* NiMnSc2O6 in R3: classical Monte Carlo in a field (on HSE06's couplings and r2SCAN+U's moments) peak entropy change in 5 T per volume 35 mJ/(cm³ K), peak entropy change in 5 T 7.3 J/(kg K)